Calculated properties

When the Y₂Zr₂O₇ (1̄12) surface in P1̄ is calculated with r2SCAN meta-GGA, the surface ionisation energy is 6.45 eV.

We ran r2SCAN+D4 on the (20-1) surface of Sb2AsSe2 in C2/m and found that its surface ionisation energy is 4.42 eV.

When the Cu₃(AsO₄)₂ (100) surface in P1̄ (top layer half a layer of Cu, then O, O, Cu, O and As, from the bulk band edges) is calculated with HSE06 hybrid DFT, the surface ionisation energy is 8.25 eV.

We ran r2SCAN meta-GGA on the Mg₂CdZnSe₄ (100) surface in I4̄2m (film 5.9 angstroms in thickness) and found that its surface ionisation energy is 6.20 eV.

As measured, ZnS (phase not stated) has a surface ionisation energy of 7.5 eV. We ran r2SCAN meta-GGA on the 4H-ZnS (112̄0) surface in P6₃mc (top layer ZnS, then ZnS, from the bulk band edges) and found that its surface ionisation energy is 6.32 eV.

We ran HISS on a two-dimensional (2D) nanosheet of In₂SeS in Pmn2₁ (3L) and found that its surface ionisation energy is 6.49 eV.

When a two-dimensional (2D) nanosheet of SnPt₂Se₆ is calculated with revTPSS, the ionisation energy is 5.91 eV.

When the NH₄AsO₂ (100) surface in P2₁/c (top layer H, then NH₂O, from the bulk band edges) is calculated with r2SCAN+rVV10, the surface ionisation energy is 5.28 eV.

We ran r2SCAN meta-GGA on the (001) surface of Mg5SeS4 in I4/mmm (ending in MgS over MgS, MgS and MgS, from the bulk band edges) and found that its surface ionisation energy is 5.42 eV.

When the ZnSiSb₂ (110) surface in I4̄2d (film 10.7 angstroms in thickness) is calculated with MS1, the surface ionisation energy is 4.80 eV.

We ran HSE06 hybrid DFT on the Ba₃SrNb₂O₉ (011̄1) surface in P3̄m1 (top layer half a layer of BaO, then Ba, from the bulk band edges) and found that its surface ionisation energy is 4.57 eV.

We ran r2SCAN meta-GGA on the Ag₂PbP₂O₇ (011̄) surface in P1̄ and found that its surface ionisation energy is 6.38 eV.

When the dolomite-type SrSn(BO₃)₂ (101̄4) surface (top layer O, then O and B, from the bulk band edges) is calculated with HSE06 hybrid DFT, the surface ionisation energy is 7.86 eV.

We ran HSE06 hybrid DFT on the Ba₃Si₆O₉N₄ (101̄0) surface in P3 (top layer Si, then N, from the bulk band edges) and found that its surface ionisation energy is 6.59 eV.

When the Zn₄PS₂Br (110) surface in Pmn2₁ is calculated with r2SCAN meta-GGA, the surface ionisation energy is 5.95 eV.

We ran HSE06 hybrid DFT on the LaYTe₃ (021) surface in Cmcm (top layer half a layer of Y, then Te, from the bulk band edges) and found that its surface ionisation energy is 5.35 eV.

We ran r2SCAN+SOC on the Cd₃Se₂Te (010) surface in Imm2 (film 19.8 angstroms in thickness) and found that its surface ionisation energy is 5.50 eV.

When the MgCo₂O₄ (100) surface in Fd3̄m (non-spin-polarized) is calculated with r2SCAN meta-GGA, the surface ionisation energy is 4.87 eV.

We ran HSE06 hybrid DFT on the SrLa₂O₄ (110) surface in Fd3̄m (top layer half a layer of La, then O, from the bulk band edges) and found that its surface ionisation energy is 4.78 eV.

We ran r2SCAN meta-GGA on the (011) surface of Ba2La2Co4O11 in Pmmm (ending in half a plane of O over O, from the bulk band edges) and found that its surface ionisation energy is 4.91 eV.

We ran PBEsol+D3 on the K₂SCl₆ (001) surface in C2/m (film 11.1 angstroms in thickness) and found that its surface ionisation energy is 6.44 eV.

When the Bi₃InS₆ (010) surface in Cmc2₁ (top layer 2 S, then S and 3 Bi, from the bulk band edges) is calculated with HSE06 hybrid DFT, the surface ionisation energy is 6.63 eV.

When the MgHgTe₂ (112̄0) surface in P3m1 (film 4.6 angstroms in thickness) is calculated with HSE06 hybrid DFT, the surface ionisation energy is 6.09 eV.

When the Cu₂CdSiSe₂S₂ (201) surface in C2 (top layer S, then Si, from the bulk band edges) is calculated with HSE06 hybrid DFT, the surface ionisation energy is 5.93 eV.